We ran r²SCAN on Al2SiO [I-42d] and found that its orbital-resolved DOS at E_F for Al 3p (eV⁻¹ per Al atom) is 0.040, its orbital-resolved DOS at E_F for Si 3p (eV⁻¹ per Si atom) is 0.094 and its orbital-resolved DOS at E_F for O 2p (eV⁻¹ per O atom) is 0.006.

We ran r²SCAN+U+rVV10 on monoclinic RbLiFe2Br8 [No. 12] and found that its separation of the two highest valence bands in the VBM spin channel is 0.04 eV.

We ran r²SCAN+rVV10 and r²SCAN on orthorhombic RbDyZnTe3 [No. 63] and found that its α_h is 1.56, its stabilisation energy of the hole polaron is 27 meV, its effective mass of the hole polaron is 0.57 mₑ and its mean longitudinal optical phonon energy is 17 meV.

When orthorhombic CaCr2S4 [No. 74] is calculated with r²SCAN, the electron effective mass m* is 0.55 mₑ.

We ran r²SCAN+rVV10 on tetragonal Al4GeSiTe2 [No. 121] and found that its theoretical bandgap energy is 0.64 eV.

When monoclinic K2MoO2(P2O7) [No. 15] (at 300 K) is calculated with r²SCAN, the median speed of heat-carrying phonons along the highest-κ direction is 1.7 km s⁻¹ and the median τ of heat-carrying phonons along the κ_max direction is 3.0 ps.

When monoclinic BaAgAuBi2 [No. 11] is calculated with r²SCAN+rVV10, the interband ε_2 at 3 eV is 12 and the interband ε_2 at 5 eV is 6.6.

We ran r²SCAN+U on orthorhombic lithium manganate(V) [No. 31] and found that its hole effective mass along the c axis is 3.7 mₑ, its m_h* (∥ a) is 7.9 mₑ and its b-axis hole effective mass is 12 mₑ.

We ran HSE06, corrected for spin-orbit coupling on monoclinic LaVI5O16 [No. 14] and found that its ΔH_f is -0.90 eV atom⁻¹.

We ran r²SCAN on monoclinic La3Pt8Ga3 [No. 12] and found that its density of states at the Fermi level with spin-orbit coupling is 0.33 per eV per atom.

We ran r²SCAN on tetragonal Ag4Au4Ge [No. 139] and found that its number of 4p electrons per germanium atom in filled states is 3.1 and its occupied Ge 4p band centre relative to E_F is -3.64 eV.

We ran HSE06 on monoclinic CH5ClNO3PZn [No. 14] and found that its theoretical monolayer energy gap is 6.53 eV.

We ran r²SCAN on tetragonal MgTi2FeIr2Ga2 [No. 115] and found that its orbital-resolved DOS at E_F for Ti 3d (eV⁻¹ per Ti atom) is 0.51, its orbital-resolved DOS at E_F for Fe 3d (eV⁻¹ per Fe atom) is 1.37, its orbital-resolved DOS at E_F for Ir 5d (eV⁻¹ per Ir atom) is 0.28, its orbital-resolved DOS at E_F for Ga 4s (eV⁻¹ per Ga atom) is 0.025 and its orbital-resolved DOS at E_F for Ga 4p (eV⁻¹ per Ga atom) is 0.19.

When tetragonal Ba2CaCr2O6 [No. 139] (at 300 K) is calculated with r²SCAN+U, the lattice thermal conductivity (k_L) is 6.1 W/(m·K), the isotopically pure lattice thermal conductivity is 6.1 W/(m·K), the lattice thermal conductivity κ_L for 100 nm grains is 4.3 W/(m·K), the phononic thermal diffusivity is 2.5 mm²/s, the constant-volume heat capacity is 2.43 MJ/(m³ K) and the heat-capacity-weighted anharmonic phonon linewidth as a percentage of frequency is 1.8.

We ran r²SCAN + SOC on tetragonal Ti2Co3Zn [No. 123] and found that its orbital magnetic moment of titanium with spins along c is -0.009 Bohr magnetons.

We ran r²SCAN on monoclinic La6N5 [No. 12] and found that its net magnetization is 0.10 μB/atom.

When monoclinic RbBiZnSe3 [No. 11] is calculated with r²SCAN+rVV10, the electric field gradient V_zz at Rb is -1.60 ×10²¹ V/m², the EFG asymmetry parameter η at the Rb site is 0.74, the magnitude of C_Q(Rb) is 5.16 MHz, the Rb NQR frequency ν_NQR (highest line) is 2.81 MHz, the electric field gradient V_zz at Bi is -8.49 ×10²¹ V/m² and the EFG asymmetry parameter η at the Bi site is 0.32.

We ran r²SCAN+U+rVV10 on cubic Rb2MnBr6 [No. 225] and found that its electric field gradient V_zz at Rb is 0.00 ×10²¹ V/m², its electric field gradient V_zz at Mn is 0.009 ×10²¹ V/m², its EFG asymmetry parameter η at the Mn site is 0.00, its magnitude of C_Q(Mn) is 0.073 MHz, its Mn NQR frequency ν_NQR (highest line) is 0.022 MHz and its electric field gradient V_zz at Br is 41.0 ×10²¹ V/m².

We ran r²SCAN+U and HSE06 on MgV5O12 [P1] and found that its effective e_33 along the optimum direction is 0.27 C/m2, its longitudinal piezoelectric d constant maximised over direction is 3.2 pC/N, its highest shear-mode piezoelectric charge coefficient is 5.9 pC/N, its absolute value of the hydrostatic piezoelectric charge coefficient is 2.1 pC/N, its highest longitudinal piezoelectric coefficient g is 32.8 mV m/N and its highest electromechanical coupling constant K² (thickness mode) is 0.7 %.

We ran r²SCAN on SrPdAg [Cmcm] and found that its bulk resistivity times mean free path along the axis where the product is largest is 24.5 ×10⁻¹⁶ Ω m².

When an orthorhombic RbBaTaS4(101) slab [No. 62] (2 S termination above Rb, from the bulk band edges) is calculated with HSE06, the CBM depth below vacuum is 2.32 eV.

When FrKHfO3 [Cmcm] is calculated with r²SCAN, the energy above the hull (EAH) is 0.0 meV per atom, the crystallographic density D_x is 6.67 g/cm^3 and the formation energy with SOC is -2.695 eV atom⁻¹.

When triclinic Hg2TeS [No. 1] is calculated with HSE06, the theoretical lowest direct bandgap is 1.340 eV.

When tetragonal Y5AsSb4 [No. 139] is calculated with GGA-PBEsol, the lattice constant a is 4.282 Å, the unit-cell parameter c is 30.21 Å, the crystallographic density D_x is 6.035 g/cm^3 and the mean NN distance is 2.975 Å.

We ran r²SCAN+rVV10 with HSE06 band edges on the point defect V_S in triclinic antimony thiophosphate [No. 2] (site 2i at 0.2 0.87 0.75) (remark: further charges may be stable) and found that its unpaired-spin count for q = +2 is 0.00, its unpaired-spin count for q = 0 is 0.00, its unpaired-spin count for q = -1 is 1 and its unpaired-spin count for q = -2 is 0.00.

When tetragonal Lu2ScInO [No. 123] is calculated with OFR2, the V/N is 18.7 Å³/atom.

We ran MACE-MPA-0 (machine-learned potential) on rhombohedral RuCo2Ni2 [No. 166] (+0.8% biaxial strain in the (0001) plane) and found that its lowest zone-center optical phonon frequency (negative if imaginary) is 80.07 cm-1.

We ran r²SCAN+rVV10 on orthorhombic HgAlSiAs3 [No. 21] and found that its bulk modulus B is 73 GPa.

We ran r²SCAN on cubic Er3Ni6Si2 [No. 229] and found that its V/N is 14.7 Å³/atom.

We ran r²SCAN+rVV10 on orthorhombic Ba5Fe4S11 [No. 31] and found that its separation of the two highest valence bands in the VBM spin channel is 0.00 eV.

When C18H10Cl2O2S2 [P-1] is calculated with r²SCAN+D4 (remark: doubtful), the electron effective mass m* is 5.64 mₑ.

We ran HSEsol+SOC on IrPSe [P213] and found that its V/N is 16.0 Å³/atom.